{"compound": "Zr2NiAl3", "space_group": "P63/mmc", "method": "r²SCAN", "shortest Ni–Al distance [angstrom]": 2.55, "shortest Zr–Al distance [angstrom]": 3.01}